Simulation summary

VCr2Mn (space group Immm, orthorhombic) by r2SCAN → resistivity times mean free path along worst axis 44.8 ×10⁻¹⁶ Ω m²
Sr2CoGe2 (space group C2/m, monoclinic) by r2SCAN → nearest neighbours (Co–Ge) 2.38 Å, nearest neighbours (Sr–Ge) 3.09 Å
Ba2AlGeP (space group P2_1/m, monoclinic) by r²SCAN+rVV10 → bulk modulus 32 GPa
Hf3ZrO (space group Cm, monoclinic) by the RPA on formation and cohesion (on r²SCAN's orbitals) (remark: from hcp Zr) → formation energy by the RPA -1.11 eV per atom
ordered CuInS1.5Te0.5 (space group C2, monoclinic), [100]–[010] shear strain: +1.2% by PBEsol → lowest optical phonon at the zone centre (negative if imaginary) 63.91 cm⁻¹
Cu2O (cuprous oxide) (space group Pn-3m, cubic), Zn_Cu–Mg_Cu complex by r2SCAN (remark: the host may rearrange around Mg_Cu–Zn_Cu(0); the host may rearrange around Mg_Cu–Zn_Cu(-1); at or just beyond a band edge in HSE06) → transition level above valence band (0/-1) 1.11 eV
La3Au3In8 (space group C2/m, monoclinic) by r2SCAN → electrons per atom (filled shells, In 5s) 1.1, band centre from the Fermi level (filled shells, In 5s) -5.76 eV, electrons per atom (filled shells, In 5p) 2.1, band centre from the Fermi level (filled shells, In 5p) -3.05 eV
SrCu6P2 (space group P4/mmm, tetragonal) by r2SCAN → resistivity times mean free path along worst axis 21.2 ×10⁻¹⁶ Ω m²
Ga2Al4P5As (space group P3m1, trigonal) by LDA → computed smallest direct gap 1.586 eV
MnAu3 (space group P6_3/mmc, hexagonal) by r2SCAN → density 15.73 g/cm³, energy above competing phases 24 meV/atom, cohesive energy 3.59 eV/atom, states at Fermi level 0.36 per eV per atom
W3Pt11 (space group Amm2, orthorhombic) by r2SCAN → reflectance (450 nm) 61 %, reflectance (550 nm) 62 %, reflectance (633 nm) 61 %, reflectance (650 nm) 61 %
Au6AgSn (space group P-6m2, hexagonal), Ag_i (q = 0), 24-atom host supercell by r2SCAN → largest shift of a host atom 0.736 Å